1. cubic Ti₆Zn₂CN (#225): DFT (r2SCAN) bare Drude plasma energy 3.35 eV, lowest plasmon frequency 15.76 eV, solar absorptance αs (opaque) 48 %, VLT (10 nm film) 18 %, mean imaginary part of the interband dielectric function from 800 to 2500 nm 17